Computed values

Q: What does RPBE give for the (0001) surface of CoRu3 in P63/mmc (slab: large)?
A: The E_ads(H) from RPBE is -0.50 eV.

Q: What does r²SCAN give for LaAg in Pnma?
A: The ρλ figure of merit along the worst transport axis is 32.0 ×10⁻¹⁶ Ω m².

Task: estimate the PBEsol result for BaSrMgB2O6 in Cm.
Answer: electron band mass 0.53 m_e

Q: What does r²SCAN+rVV10 give for SnSiS₃ in P2₁/c?
A: The computed E_g^dir is 2.03 eV and the computed band gap with SOC is 2.01 eV.